Computed values

Crystal; Method; Interlayer distance at the interface [angstrom]
Ni (111)–CaWO4 (001) interface; r2SCAN+rVV10; 1.70
Rh (111)–TiAl-terminated Ti3AlN (111) interface; r2SCAN+rVV10; 1.99
Al3Sc (111)–TiO2-terminated SrTiO3 (001) interface; r2SCAN+rVV10; 1.57
Ru (0001)–Ta3N5 (110) interface; r2SCAN+rVV10; 1.46